Crystal & Symmetry & Functional & Result \\
\hline
Y$_{2}$Fe$_{15}$Al$_{2}$ & R$\bar{3}$m & DFT (r2SCAN) & mean Bader basin volume (Y) 14.8 Å³; mean Bader basin volume (Fe) 14.4 Å³; mean Bader basin volume (Al) 10.6 Å³ \\
La$_{2}$Pd$_{4}$InGa$_{3}$ & P$\bar{4}$m2 & DFT (r2SCAN) & mean Bader basin volume (La) 22.4 Å³; mean Bader basin volume (Pd) 22.3 Å³; mean Bader basin volume (In) 20.1 Å³; mean Bader basin volume (Ga) 16.6 Å³ \\